RuYCaSrO6 in #7
functional: DFT-r2SCAN
isochoric specific heat at 298 K: 0.485 J/(g K)

CdCuNaS2 in #156, silver substitutional on cadmium (AgCd), 1 out of 9
functional: DFT-r2SCAN
computed widest gap near the Fermi level: 0.710 eV
computed gap between filled and empty levels: 0.000 eV

Zn2AuSr2 in #38
functional: DFT-r2SCAN
electrons per atom (filled shells, Au 5d): 9.8
band centre from the Fermi level (filled shells, Au 5d): -4.86 eV
electrons per atom (filled shells, Zn 3d): 10
band centre from the Fermi level (filled shells, Zn 3d): -7.40 eV

TlAuSe2 in #5
functional: DFT-PBEsol
lowest optical phonon at the zone centre (negative if imaginary): 25.13 cm⁻¹

Ga2PdEr in #63
functional: DFT-r2SCAN
remark: metallic, and in good metals electrons carry most of the heat
bulk over shear modulus: 1.97
longitudinal sound speed: 4.42 km/s
transverse sound speed: 2.43 km/s
mean sound speed: 2.71 km/s
Debye temperature: 308 K
minimum lattice thermal conductivity: 0.75 W/(m K)

C22H18O6 in C2
functional: r2SCAN+rVV10
mean electron effective mass: 16.00 m_e

InRhLa in #189
functional: DFT-r2SCAN
nearest neighbours (Rh–In): 2.78 Å
nearest neighbours (La–Rh): 3.09 Å

Sr2MnSn2O8 in C2/m, (100) surface
functional: the study of adsorption in HSE06 (starting from r2SCAN's structures)
adsorption energy of CO by HSE06: -0.30 eV